Mn$_{3}$MoW$_{2}$B$_{4}$ in Amm2, no. 38 by r²SCAN → nearest neighbours (B–B) 1.80 Å, nearest neighbours (Mn–B) 2.23 Å, nearest neighbours (W–B) 2.32 Å, nearest neighbours (Mo–B) 2.33 Å
AlZnMg in P$\bar{6}$2m, no. 189 by r²SCAN → nearest neighbours (Zn–Al) 2.59 Å, nearest neighbours (Mg–Zn) 2.78 Å
Tm2S3 in Pnma by r²SCAN → nearest neighbours (Tm–S) 2.70 Å
Pr(HCO$_{2}$)$_{3}$ in R3m, no. 160 by r²SCAN → nearest neighbours (H–C) 1.10 Å, nearest neighbours (C–O) 1.25 Å, nearest neighbours (Pr–O) 2.48 Å
ZnCaOS in P6$_{3}$mc, no. 186 by r²SCAN → nearest neighbours (Zn–O) 1.90 Å, nearest neighbours (Ca–O) 2.28 Å, nearest neighbours (Zn–S) 2.35 Å
Eu$_{2}$GeOsO$_{8}$ in C2, no. 5 by r²SCAN → nearest neighbours (Ge–O) 1.74 Å, nearest neighbours (Os–O) 1.80 Å, nearest neighbours (Eu–O) 2.30 Å
Ti$_{3}$FeTe$_{6}$ in R$\bar{3}$, no. 148 by r²SCAN → nearest neighbours (Fe–Te) 2.78 Å, nearest neighbours (Ti–Te) 2.78 Å
C4H8AgNO3S2 in P21/c by r2SCAN+rVV10 → nearest neighbours (C–H) 1.09 Å, nearest neighbours (O–N) 1.25 Å, nearest neighbours (C–S) 1.80 Å, nearest neighbours (Ag–S) 2.43 Å
MoTi$_{4}$ in I4/m, no. 87 by r²SCAN → nearest neighbours (Ti–Mo) 2.67 Å
GaNiY in P6$_{3}$/mmc, no. 194 by r²SCAN → nearest neighbours (Ni–Ga) 2.44 Å, nearest neighbours (Y–Ni) 3.03 Å
AuNi$_{2}$La in Pmma, no. 51 by r²SCAN → nearest neighbours (Ni–Ni) 2.45 Å, nearest neighbours (La–Ni) 2.68 Å, nearest neighbours (Ni–Au) 2.68 Å
AlGaLa in C2/m, no. 12 by r²SCAN → nearest neighbours (Ga–Al) 2.59 Å, nearest neighbours (La–Ga) 3.15 Å